Simulation summary

Co4Rh5Zn in P4/mmm, -1% uniaxial strain along [100] by GGA-PBEsol -> magnetization M 0.69 μB/atom
K2MnUTe4 in P2/m by r2SCAN+rVV10 -> magnetization M 0.88 μB/atom
chromium monosilicide in Pm-3m by GGA-PBEsol -> magnetization M 0.46 μB/atom
(001)-oriented Cr4SnS8 surface in F-43m, 15.0 Å film by r²SCAN -> magnetization M 0.92 μB/atom
Hf5AuBi2 in Cmcm by r2SCAN+rVV10 -> magnetization M 0.00 μB/atom
wurtzite-stannite Cu2MnGeS4 by r²SCAN -> magnetization M 0.00 μB/atom
Tl2AgUSe4 in P2/m by r2SCAN+rVV10 -> magnetization M 0.00 μB/atom
AlGe2N4 in I-42d by r²SCAN (remark: the magnetic order is undecided) -> magnetization M 0.14 μB/atom
Cu3Ti3O8 in P4332 by r²SCAN (remark: the magnetic order is undecided) -> magnetization M 0.00 μB/atom
Sr2Pt7Al12 in P-6 by r²SCAN -> magnetization M 0.00 μB/atom
ZnAl2SnO6 in P1 by r2SCAN+rVV10 -> magnetization M 0.00 μB/atom
low-temperature monoclinic barium bismuthate in P21/c by r²SCAN -> magnetization M 0.00 μB/atom
Sr2UO4 in Pbam by r2SCAN+U -> magnetization M 0.00 μB/atom
Eu2(CN2)Cl2 in C2/m by r²SCAN -> magnetization M 2.00 μB/atom
Ba2ZnFeO6 in Fm-3m by r2SCAN+U -> magnetization M 0.40 μB/atom
CrSeS in P-6m2 by r2SCAN+rVV10 -> magnetization M 0.00 μB/atom
Rb2KCeBr6 in P21/c by r2SCAN+U -> magnetization M 0.10 μB/atom
silver(I) selenide in Pnma by r²SCAN -> magnetization M 0.00 μB/atom
Mn3P in I-4 by r²SCAN -> magnetization M 2.35 μB/atom
YCu4Al2 in I4/mmm by r²SCAN -> magnetization M 0.00 μB/atom
Sr2FeO3Cl in P4/nmm by r2SCAN+U -> magnetization M 0.00 μB/atom
K2NiCl5 in I4mm by mBJ -> magnetization M 0.12 μB/atom
NiPd2Pt7Sb2 in Cmmm by r²SCAN -> magnetization M 0.00 μB/atom
C22H16CuN10O6 in P-1 by r2SCAN+rVV10 -> magnetization M 0.02 μB/atom